crystal	space group	theory	unit cell volume (Z = 2) [Å³]
PuMgTlBr₆	P-31c	r2SCAN+U	648.7